{"compound": "Cu2ScLaSi2", "space_group": "P-3m1", "system": "(10-10) slab, top layer CuSi, then LaSc", "method": "r²SCAN", "outward displacement of the outermost Cu atoms relative to the slab centre [Å]": -0.21, "outward displacement of the outermost Si atoms relative to the slab centre [Å]": -0.10}
{"compound": "C10H18O4Sn2", "space_group": "P-1", "system": "(01-1) slab, top layer H, then 2 H (out of 3 H), C, a half-occupied layer of H, Sn, HC, H (out of 3 H), C, H, 2 H and H", "method": "r²SCAN+rVV10", "outward displacement of the outermost H atoms relative to the slab centre [Å]": 0.35}
{"compound": "CoCa2TeO6", "space_group": "P21/c", "system": "(001) slab, top layer a half-occupied layer of Ca2O2, then 2 O", "method": "r²SCAN+U", "outward displacement of the outermost O atoms relative to the slab centre [Å]": 0.06, "outward displacement of the outermost Ca atoms relative to the slab centre [Å]": -0.29}
{"compound": "Ba5Si3", "space_group": "P4/ncc", "system": "(001) slab, top layer Si, then 4 Ba", "method": "r²SCAN", "outward displacement of the outermost Si atoms relative to the slab centre [Å]": -0.77}
{"compound": "orthorhombic RhGe", "system": "(001) slab, top layer Ge, then Rh", "method": "r²SCAN", "outward displacement of the outermost Ge atoms relative to the slab centre [Å]": -0.22}
{"compound": "ZnPt2LaSi", "space_group": "P4/nmm", "system": "(100) slab, top layer ZnPt2LaSi, then ZnPt2LaSi", "method": "r²SCAN", "outward displacement of the outermost La atoms relative to the slab centre [Å]": -0.12, "outward displacement of the outermost Zn atoms relative to the slab centre [Å]": -0.07, "outward displacement of the outermost Si atoms relative to the slab centre [Å]": 0.04}
{"compound": "V2CuSrO7", "space_group": "Pnma", "system": "(100) slab, top layer O, then O and V", "method": "r²SCAN", "outward displacement of the outermost O atoms relative to the slab centre [Å]": -0.12}
{"compound": "Ta5Ni4P4", "space_group": "I4/m", "system": "(100) surface, ending in P over Ta", "method": "r²SCAN", "outward displacement of the outermost P atoms relative to the slab centre [Å]": -0.03}